Computed values

RbF (100) [Fm-3m] on Sr3Ti2O7 (001) [I4/mmm] was studied in r2SCAN+rVV10 with HSE06 band edges, where its valence band discontinuity ΔEv (positive if higher in RbF) equals -3.74 eV and its conduction band discontinuity ΔEc (positive if higher in RbF) equals 0.546 eV.
Li3P (0001) [P6_3/mmc] on BiVO4 (010) [C2/c] was studied in r2SCAN+rVV10 with HSE06 band edges, where its valence band discontinuity ΔEv (positive if higher in Li3P) equals 2.51 eV and its conduction band discontinuity ΔEc (positive if higher in Li3P) equals 0.656 eV.
Within r2SCAN+rVV10 with HSE06 band edges, MgSiAs2 (101) [I-42d] on CdS (110) [F-43m] is found to have a valence band discontinuity ΔEv (positive if higher in MgSiAs2) of 0.88 eV and a conduction band discontinuity ΔEc (positive if higher in MgSiAs2) of 0.53 eV.
Within r2SCAN+rVV10 with HSE06 band edges, GeSb2Te4 (0001) [R-3m] on SrV2O6 (100) [Pnma] is found to have a valence band discontinuity ΔEv (positive if higher in GeSb2Te4) of 3.77 eV.
Rb2P3 (111) [Fmmm] on La2O2Se (01-11) [P-3m1] was studied in r2SCAN+rVV10 with HSE06 band edges, where its valence band discontinuity ΔEv (positive if higher in Rb2P3) equals 1.40 eV and its conduction band discontinuity ΔEc (positive if higher in Rb2P3) equals -0.509 eV.
Within r2SCAN+rVV10 with HSE06 band edges, NdNbO4 (22-1) [C2/c] on Cu2CdSiSe4 (010) [Pmn2_1] (remark: 4f levels left out) is found to have a valence band discontinuity ΔEv (positive if higher in NdNbO4) of -2.27 eV and a conduction band discontinuity ΔEc (positive if higher in NdNbO4) of 1.34 eV.
La2SiO5 (100) [P2_1/c] on ZrO2 (001) [P4_2/nmc] was studied in r2SCAN+rVV10 with HSE06 band edges, where its valence band discontinuity ΔEv (positive if higher in La2SiO5) equals 0.99 eV and its conduction band discontinuity ΔEc (positive if higher in La2SiO5) equals 1.54 eV.
Pm-3m KZnF3(100) on I41/amd ZrSiO4(110) was studied in r2SCAN+rVV10 with HSE06 band edges, where its valence band discontinuity ΔEv (positive if higher in KZnF3) equals -0.41 eV and its conduction band discontinuity ΔEc (positive if higher in KZnF3) equals -0.52 eV.
Within r2SCAN+rVV10 with HSE06 band edges, Cmcm InVO4(011) on Pa-3 RuS2(100) is found to have a valence band discontinuity ΔEv (positive if higher in InVO4) of -2.19 eV and a conduction band discontinuity ΔEc (positive if higher in InVO4) of 0.704 eV.
Within r2SCAN+rVV10 with HSE06 band edges, F-43m CuBr(110) on F-43m TiCoSb(110) is found to have a valence band discontinuity ΔEv (positive if higher in CuBr) of -0.867 eV and a conduction band discontinuity ΔEc (positive if higher in CuBr) of -0.0802 eV.
Within r2SCAN+rVV10 with HSE06 band edges, R-3c Al2O3(01-12) on Pnma BaI2(001), fit 2 is found to have a valence band discontinuity ΔEv (positive if higher in Al2O3) of -1.90 eV and a conduction band discontinuity ΔEc (positive if higher in Al2O3) of 2.40 eV.
AlGaAs2 (100) [P-4m2] [zincblende (110)] on SrHfO3 (001) [Pnma] was studied in r2SCAN+rVV10 with HSE06 band edges, where its valence band discontinuity ΔEv (positive if higher in AlGaAs2) equals 3.82 eV and its conduction band discontinuity ΔEc (positive if higher in AlGaAs2) equals -0.17 eV.